DFT results

We ran r2SCAN+U on BaTi(PO4)2 (space group C2/m) and found that its mass per unit volume is 3.74 g/cm³ and its signed distance to the hull of all other phases (positive above) is -33 meV per atom. When Cr₆InSi (space group Pm-3, cubic) (ε_biax = -1% in the (001) plane) is calculated with r2SCAN meta-GGA, the mass per unit volume is 7.669 g/cm³, the mean NN distance is 2.141 angstrom, the shortest Si–X distance (X in the first shell) is 2.505 angstrom, the longest Si–X distance (X = first-shell neighbor) is 2.534 angstrom and the strain along the (001) plane normal is 0.648 %. When ThSc₃As₄ (space group Cmmm, orthorhombic) is calculated with r2SCAN+rVV10, the mass per unit volume is 6.23 g/cm³, the signed distance to the hull of all other phases (positive above) is 27 meV per atom, the cohesion energy is 5.49 eV atom⁻¹ and the electronic DOS g(EF) is 0.24 per eV per atom. We ran r2SCAN+rVV10 on Ba2RhPt3Bi4 (space group P-4m2) and found that its mass per unit volume is 11.6 g/cm³. When Ti₄Cu₃Hg (space group I4/mmm, tetragonal) is calculated with r2SCAN meta-GGA, the mass per unit volume is 8.006 g/cm³, the mean NN distance is 2.745 angstrom, the cell parameter a is 5.490 angstrom, the lattice constant c is 8.020 angstrom, the mean Hg–neighbor distance (12 nearest neighbors) is 2.775 angstrom and the mean Cu–neighbor distance (12 nearest neighbors) is 2.775 angstrom. We ran r2SCAN+U on NaGdTi₂O₆ (space group Pmn2₁, orthorhombic) and found that its mass per unit volume is 5.55 g/cm³ and its signed distance to the hull of all other phases (positive above) is 26 meV per atom. When Na₄MnO₄ (space group Cmcm, orthorhombic) is calculated with r2SCAN+U, the mass per unit volume is 2.86 g/cm³ and the signed distance to the hull of all other phases (positive above) is 130 meV per atom. We ran r2SCAN+rVV10 on amorphous (ZrO₂)₀.₆₃₇(TiO₂)₀.₂₄₆(Y₂O₃)₀.₁₁₇ (remark: a learned potential made the glass) and found that its dens. is 5.12 g/cm³. We ran r2SCAN meta-GGA on Sr₂Au₂In (space group P4/mbm, tetragonal) (remark: elastically unstable) and found that its mass per unit volume is 8.16 g/cm³. We ran r2SCAN meta-GGA on orthorhombic Ni₃Sb and found that its mass per unit volume is 9.87 g/cm³, its signed distance to the hull of all other phases (positive above) is 27 meV per atom, its cohesion energy is 4.23 eV atom⁻¹ and its electronic DOS g(EF) is 0.70 per eV per atom. We ran r2SCAN+rVV10 on cubic perovskite AgMgF₃ (space group Pm-3m, cubic) and found that its mass per unit volume is 5.33 g/cm³, its signed distance to the hull of all other phases (positive above) is 16 meV per atom and its cohesion energy is 4.31 eV atom⁻¹. We ran r2SCAN+rVV10 on MnZn₂Ga₂P₄ (space group Pbcm, orthorhombic) and found that its mass per unit volume is 4.37 g/cm³, its signed distance to the hull of all other phases (positive above) is 155 meV per atom and its cohesion energy is 3.29 eV atom⁻¹. We ran r2SCAN meta-GGA on Nb₂MoZn₆ (space group Cmc2₁, orthorhombic) and found that its mass per unit volume is 8.66 g/cm³, its signed distance to the hull of all other phases (positive above) is -6 meV per atom, its cohesion energy is 3.22 eV atom⁻¹ and its electronic DOS g(EF) is 0.39 per eV per atom. When Cs₂HgSnTe₄ (space group I-42m, tetragonal) is calculated with r2SCAN+rVV10, the mass per unit volume is 5.86 g/cm³, the signed distance to the hull of all other phases (positive above) is -23 meV per atom and the cohesion energy is 2.70 eV atom⁻¹. We ran r2SCAN+rVV10 on amorphous (Nb₂O₅)₀.₂₂₂(Al₂O₃)₀.₀₄₄(TeO₂)₀.₇₃₄ (remark: a learned potential made the glass) and found that its dens. is 4.97 g/cm³. When Zr₇C₂ (space group P-3m1, trigonal) is calculated with r2SCAN meta-GGA, the mass per unit volume is 6.28 g/cm³, the signed distance to the hull of all other phases (positive above) is 26 meV per atom, the cohesion energy is 6.59 eV atom⁻¹ and the electronic DOS g(EF) is 0.57 per eV per atom. We ran r2SCAN meta-GGA on KMgIrH6 (space group P3m1) and found that its mass per unit volume is 2.82 g/cm³, its signed distance to the hull of all other phases (positive above) is 50 meV per atom and its cohesion energy is 3.02 eV atom⁻¹. We ran r2SCAN meta-GGA on Ni₈₀Al₁₄P₆ glass (remark: a learned potential made the glass) and found that its mass density ρm is 7.903 g/cm³, its ⟨CN⟩ is 12.163, its average nearest-neighbor bond length is 2.489 angstrom and its ΔE_form is -0.199 eV atom⁻¹. We ran r2SCAN meta-GGA on ZrRuN (space group P4/nmm, tetragonal) and found that its mass per unit volume is 8.897 g/cm³, its mean NN distance is 2.138 angstrom, its cell parameter a is 3.143 angstrom, its lattice constant c is 7.794 angstrom and its average Ru-site bond length (first coordination sphere) is 2.090 angstrom. We ran r2SCAN meta-GGA on ErSiS (space group P3m1, trigonal) and found that its mass per unit volume is 6.17 g/cm³, its signed distance to the hull of all other phases (positive above) is 144 meV per atom and its electronic DOS g(EF) is 0.27 per eV per atom. We ran DFT (PBEsol) on Sr3PtP4 (space group Immm) and found that its mass per unit volume is 5.12 g/cm³, its signed distance to the hull of all other phases (positive above) is 42 meV per atom and its electronic DOS g(EF) is 0.23 per eV per atom. We ran r2SCAN meta-GGA on Fe₃GeN (space group Cmcm, orthorhombic) and found that its mass per unit volume is 7.50 g/cm³. We ran r2SCAN meta-GGA on YCr₂SiC (space group Cmcm, orthorhombic) and found that its mass per unit volume is 5.21 g/cm³, its signed distance to the hull of all other phases (positive above) is 1 meV per atom, its cohesion energy is 5.10 eV atom⁻¹ and its electronic DOS g(EF) is 0.41 per eV per atom. When Co₆O₇ (space group C2/m, monoclinic) is calculated with r2SCAN+U+rVV10, the mass per unit volume is 5.81 g/cm³. When Ag3SnTe3 (space group R-3) is calculated with r2SCAN+rVV10, the mass per unit volume is 7.27 g/cm³, the signed distance to the hull of all other phases (positive above) is 45 meV per atom, the cohesion energy is 3.04 eV atom⁻¹ and the electronic DOS g(EF) is 0.25 per eV per atom. We ran r2SCAN meta-GGA on HeY8P8 (space group F-43m) (no spin) and found that its mass per unit volume is 4.28 g/cm³, its cohesion energy is 5.19 eV atom⁻¹ and its electronic DOS g(EF) is 0.046 per eV per atom. When InTaO₂ (space group Pm, monoclinic) is calculated with r2SCAN meta-GGA, the mass per unit volume is 7.88 g/cm³, the signed distance to the hull of all other phases (positive above) is 56 meV per atom, the cohesion energy is 6.12 eV atom⁻¹ and the electronic DOS g(EF) is 0.18 per eV per atom. We ran r2SCAN meta-GGA on TaTiNb5V5 (space group P2/m) and found that its mass per unit volume is 8.178 g/cm³, its mean NN distance is 2.681 angstrom, its cell parameter a is 5.564 angstrom, its b lattice parameter is 4.396 angstrom, its lattice constant c is 7.873 angstrom and its lattice angle β of the conventional cell is 90.98 deg. We ran a learned potential on amorphous Si₀.₇₂Sc₀.₂₈O₁.₁₇₅N₀.₄₅₇ and found that its ρ_mass is 2.865 g/cm³, its number density is 78.266 atoms/nm³ and its average cation CN is 4.424. We ran r2SCAN meta-GGA on NiPtP6 (space group C2/m) and found that its mass per unit volume is 5.73 g/cm³, its signed distance to the hull of all other phases (positive above) is 69 meV per atom, its cohesion energy is 4.23 eV atom⁻¹ and its electronic DOS g(EF) is 0.32 per eV per atom. When amorphous As₄₉Te₃₀Se₂₁ is calculated with r2SCAN+rVV10 (remark: a learned potential made the glass), the dens. is 4.96 g/cm³. When Ta₂₇N (space group I4/mmm, tetragonal) (ISPIN = 1) is calculated with r2SCAN meta-GGA, the mass per unit volume is 16.46 g/cm³, the cohesion energy is 7.95 eV atom⁻¹ and the electronic DOS g(EF) is 1.066 per eV per atom.